[r2SCAN] Li3Ca2PaS6 in C2/m, No. 12: B/G = 1.78, longitudinal speed of sound = 4.50 km s⁻¹, transverse elastic wave velocity vt = 2.55 km s⁻¹, Debye sound velocity vD = 2.84 km s⁻¹, Debye temp. = 306 K, minimum lattice contribution to the thermal conductivity = 0.70 W m-1 K-1